Compound, Symmetry, Functional, Result
rhombohedral PbMo6C3Ge4, R3m, r²SCAN, unit cell volume (hexagonal axes) 652.9 Å³; number of formula units Z 3; volume per atom 15.54 Å³
orthorhombic NbMoV2S8, Pmmm, GGA-PBE, conventional cell volume 223.6 Å³; number of atoms in the cell 12; volume per atom 18.63 Å³
stannite Cu2ZnSiTe4, I-42m, GGA-PBE, unit cell volume (16 atoms) 439.2 Å³
KInAs, C2/m, TM, unit cell volume (12 atoms) 362.9 Å³; volume per atom 30.24 Å³
trigonal In2Al4As5Sb, P3m1, HSE, conventional cell volume (Z = 1) 308.2 Å³
rhombohedral GaAl3P2As2, R3m, PBEsol+D3, cell volume V (hexagonal axes) 518.2 Å³; number of formula units Z 3
orthorhombic Rh2CdHg3, Cmmm, r²SCAN, cell volume 215.7 Å³; number of formula units Z 2
tetragonal MoPt, P4/mmm, r²SCAN, unit-cell volume 30.38 Å³; number of atoms in the cell 2
antiperovskite Sr3NSb, Pm-3m, PET-MAD-S 1.6 (machine-learned potential), volume of the conventional unit cell (5 atoms) 138.8 Å³; volume per atom 27.76 Å³
C36 Laves phase TiCr2, -, r²SCAN, cell volume 317.8 Å³; number of formula units Z 8
cubic Cs2TeAt6, Fm-3m, r2SCAN+rVV10, cell volume (36 atoms) 1707 Å³
rhombohedral KPuTeS, R3m, r2SCAN+rVV10, cell volume (hexagonal axes) 375.8 Å³; number of atoms in the cell 12